First-principles data

At the r2SCAN level, YSc2Al (P4/mmm) shows a cell volume V (4 atoms) of 94.92 Å³ and a volume per atom of 23.73 Å³.

At the r2SCAN+rVV10 level, CsPbScI₆ (P312) shows a unit-cell volume of 440.9 Å³ and a number of atoms in the cell of 9.

According to MACE-MPA-0 (machine-learned potential), TiAuAl (I4mm) has a unit cell volume of 97.52 Å³ and a number of atoms in the cell of 6.

At the vdW-DF level, Cs4Mg2SnSi (Amm2) shows a cell volume (16 atoms) of 759.3 Å³.

At the r2SCAN-L level, InBi (F-43m) shows a unit cell volume of 313.8 Å³ and a number of formula units Z of 4.

According to LDA, VPt₂Se₆ (C2/m) has a cell volume V (18 atoms) of 354.1 Å³.

At the MACE-MPA-0 (machine-learned potential) level, HgCoC₄N₄Se₄ (I-4) shows a unit cell volume (28 atoms) of 665.8 Å³.

According to PBEsol, WC-type MoN (P-6m2) has a unit cell volume (Z = 1) of 19.83 Å³ and a volume per atom of 9.915 Å³.